Computed values

Crystal  Space group  Case  Method  Remark  Result  measured
CoRbSbF₆  P3  -  HSE06 hybrid DFT  -  calculated direct gap E$_g$^dir 4.91 eV; calculated band gap with SOC 4.76 eV  -
Mg2ZnO3  I4/mmm  at 4 GPa  r2SCAN meta-GGA  -  calculated energy gap 3.25 eV  -
LiYTe$_2$  P3m1  -  DFT (PBEsol)  -  frequency of the lowest Γ-point optical mode (negative values denote imaginary frequencies) 78.50 cm⁻¹; average electronic part of the relative permittivity 7.517; long-wavelength refractive index n$_∞$ averaged over polarisation directions 2.742  -
Sn$_4$PSe$_3$  I4/mmm  -  r2SCAN+rVV10  -  DOS at the Fermi level (SOC included) 0.36 per eV per atom  -
Cr$_4$ZrSe$_8$  P$\bar{3}$m1  -  SevenNet-l3i5 (machine-learned potential)  -  frequency of the lowest Γ-point optical mode (negative values denote imaginary frequencies) 52.60 cm⁻¹  -
Sr2MnWO6  P21/c  -  r2SCAN+U  -  paramagnetic Curie temperature θ$_p$ -56 K  Curie-Weiss temperature = -71 K (double perovskite)
Li$_2$NpPuS$_4$  P2/m  -  r2SCAN meta-GGA  -  distance to the convex hull 17 meV per atom; E$_{coh}$ per atom 4.73 eV atom⁻¹; ρ 5.99 g/cc; formation energy with SOC -1.857 eV atom⁻¹  -
CuScSeS  C2/m  electrons  r2SCAN + SOC  The undoped crystal's own electrons and holes change the coefficient by 10 μV/K or more up to 10¹⁸ per cm³ at 900 K, and the second set's often at heavier doping and lower temperature too. Those values hang on the gap, and on giving electrons and holes the same relaxation time. r2SCAN usually makes a gap too narrow. HSE06 gives these bands a gap of 1.63 eV  absolute Seebeck coefficient S(T = 300 K) at doping level N = 1e+18 cm⁻³ -608 uV/K; absolute Seebeck coefficient S(T = 300 K) at doping level N = 1e+19 cm⁻³ -410 uV/K; absolute Seebeck coefficient S(T = 300 K) at doping level N = 1e+20 cm⁻³ -213 uV/K; absolute Seebeck coefficient S(T = 300 K) at doping level N = 1e+21 cm⁻³ -60 uV/K  -
MgAl$_2$Se$_2$S$_2$  R$\bar{3}$m  -  HSE06 hybrid DFT  -  calculated energy gap 3.29 eV  -
Y2TiTe4  C2/m  -  r2SCAN meta-GGA  -  T$_{MF}$ 130 K; paramagnetic Curie temperature θ$_p$ -141 K  -
Sb3SeS3  P-1  holes  HSE06 + SOC  -  absolute Seebeck coefficient S(T = 600 K) at doping level N = 1e+18 cm⁻³ -2 uV/K; absolute Seebeck coefficient S(T = 600 K) at doping level N = 1e+19 cm⁻³ -2 uV/K; absolute Seebeck coefficient S(T = 600 K) at doping level N = 1e+20 cm⁻³ -3 uV/K; absolute Seebeck coefficient S(T = 600 K) at doping level N = 1e+21 cm⁻³ -8 uV/K  -
AgZn$_6$Al  P4/mmm  -  r2SCAN meta-GGA  -  elastic tensor component C$_{11}$ 127 GPa; elastic tensor component C$_{12}$ 80.3 GPa; elastic tensor component C$_{13}$ 69.5 GPa; elastic tensor component C$_{33}$ 134 GPa; elastic tensor component C$_{44}$ 21.3 GPa; elastic tensor component C$_{66}$ 45.4 GPa  -
MgPtCuZn  I$\bar{4}$m2  -  r2SCAN meta-GGA  -  formation energy from the elements -0.46 eV atom⁻¹  -
TiNb$_4$S$_8$  P6$_3$/mmc  -  r2SCAN meta-GGA  -  titanium electric field gradient (V$_{zz}$) -3.76 ×10²¹ V/m²; EFG asymmetry parameter η at the Ti site 0.01; magnitude of the Ti quadrupole coupling constant 22.4 MHz; highest nuclear quadrupole resonance frequency of titanium 4.81 MHz  -
KAg$_2$SbSe$_4$  I$\bar{4}$2m  -  r2SCAN + SOC  -  valence-band spin splitting 0.00 meV; α (VB spin splitting) 0.09 eV Å; spin splitting of the conduction band 0.00 meV; spin-splitting parameter α of the conduction band 0.05 eV Å  -
Ba$_2$Pt$_5$Cu$_5$  Pmmm  -  r2SCAN meta-GGA  -  bare intraband plasma frequency ħω_p 3.68 eV; unscreened plasma energy (minimum over polarisation directions) 3.27 eV; lowest bulk plasmon energy 22.01 eV; solar absorptance of an opaque sample 45 %; daylight transmittance of a 10 nm film 19 %; spectral extent of optical hyperbolicity 0.00 eV  -
CaLaSe2  P4/mmm  -  HSE06 hybrid DFT  -  C$_{13}$ 19.62 GPa; C$_{33}$ 146.5 GPa; C$_{44}$ 24.41 GPa; Poisson's ratio from the Hill-averaged bulk and shear moduli 0.259; isotropic aggregate V$_P$ 4.669 km s⁻¹; polycrystalline transverse sound velocity 2.664 km s⁻¹  -
Cs$_2$K$_2$OBr$_2$  I4/mmm  -  r2SCAN+rVV10  -  5p-projected electron count per Cs site in the occupied bands 5.9; centroid of the occupied Cs 5p PDOS (E$_{VBM}$ = 0) -9.17 eV; 3p-projected electron count per K site in the occupied bands 6.0; centroid of the occupied K 3p PDOS (E$_{VBM}$ = 0) -13.69 eV; 2p-projected electron count per O site in the occupied bands 5.4; centroid of the occupied O 2p PDOS (E$_{VBM}$ = 0) -0.34 eV  -
Ti8C3ON3  R-3m  -  r2SCAN meta-GGA  -  bare intraband plasma frequency ħω_p 3.91 eV; unscreened plasma energy (minimum over polarisation directions) 3.72 eV; lowest bulk plasmon energy 12.29 eV; −ε$_1$/ε$_2$ at 633 nm 0.28; solar absorptance of an opaque sample 44 %; daylight transmittance of a 10 nm film 37 %  -
Sr$_2$MgCu$_6$Zn  C2/m  -  r2SCAN meta-GGA  -  spectral extent of optical hyperbolicity 0.00 eV; mean interband ε″ (800–2500 nm) 40  -
NiPt$_2$Cu  I4/mmm  -  r2SCAN + SOC  -  m$_{orb}$(Ni) for M ∥ c 0.067 μB  -
LaNiBi  F$\bar{4}$3m  absolute temperature 300 K  r2SCAN meta-GGA  -  κ$_L$ 3.4 W/m-K; isotope-pure lattice thermal conductivity (LTC) 3.4 W/m-K; κ$_{lat}$ (grain size 100 nm) 2.8 W/m-K; thermal diffusivity of the lattice 2.1 mm²/s; volumetric heat capacity at constant volume 1.61 MJ/(m³ K); heat-capacity-weighted anharmonic linewidth-to-frequency ratio in percent 2.0  -
Pb$_2$ZrTiO$_6$(100) [perovskite (110)]/LaInO$_3$(100)  -  -  r2SCAN+rVV10 with HSE06 band edges  -  valence-band edge of Pb$_2$ZrTiO$_6$ above that of LaInO$_3$ 0.575 eV  -
ZrSn$_2$Se$_4$  Pbam  -  r2SCAN+rVV10  -  conduction-band effective mass 0.68 m0  -